Simulation summary

crystal & space group & case & theory & energy relative to the R-3m order with 14% unlike pairs [meV/atom] \\
\hline
Mg4Zn3O7 & R-3m, No. 166 & ordered, space group R-3m, 29% unlike pairs & BLYP & -2.652 \\